Calculated properties

According to rev-vdW-DF2, YRh3Ga2 [P6/mmm] has a volume of the unit cell (Z = 1) of 101.4 Å³.

At the r2SCAN level, rock-salt MgTe shows a volume of the unit cell of 210.0 Å³, a number of atoms in the cell of 8 and a volume per atom of 26.25 Å³.

According to rVV10, orthorhombic GaInO3 [Cmc2_1] has a volume of the unit cell (20 atoms) of 258.9 Å³.

At the HSE06 level, In2AlGaTe4 [Cm] shows a volume of the unit cell of 518.0 Å³ and a number of formula units Z of 2.

According to HSEsol, tetragonal AuK2Cl4 [P4/mmm] has a volume of the unit cell of 202.3 Å³ and a number of atoms in the cell of 7.

According to HSE06, Ru2CuAl3 [P4/mmm] has a volume of the unit cell (Z = 1) of 79.28 Å³.

At the MACE-MPA-0 (machine-learned potential) level, monoclinic W2MoVO10 [Cm] shows a volume of the unit cell (28 atoms) of 389.5 Å³.

At the PET-OMat-S (machine-learned potential) level, tetragonal NiRuMo2 [P4/mmm] shows a volume of the unit cell (Z = 1) of 55.69 Å³ and a volume per atom of 13.92 Å³.

According to HSE06, monoclinic Ga2CuLiSeS3 [Cm] has a volume of the unit cell (16 atoms) of 320.4 Å³.

At the PBEsol level, cubic GdB6 [Pm-3m] shows a volume of the unit cell of 68.37 Å³ and a number of atoms in the cell of 7.

According to SCAN, Nb has a volume of the unit cell of 35.68 Å³ and a number of atoms in the cell of 2.

At the r2SCAN level, monoclinic ThCu2Na2Se4 [C2/m] shows a volume of the unit cell of 420.7 Å³ and a number of atoms in the cell of 18.

According to PET-OMat-S+D3(BJ) (machine-learned potential), monoclinic AlInY2N4 [C2/m] has a volume of the unit cell (16 atoms) of 198.2 Å³.

According to r2SCAN+rVV10, monoclinic KGe3P3 [C2/m] has a volume of the unit cell (Z = 4) of 658.0 Å³ and a volume per atom of 23.50 Å³.

According to HISS, orthorhombic VTi2C3 [Immm] has a volume of the unit cell (Z = 2) of 112.5 Å³ and a volume per atom of 9.377 Å³.

At the r2SCAN level, trigonal Ni2NbTi [P-3m1] shows a volume of the unit cell of 436.5 Å³ and a number of formula units Z of 8.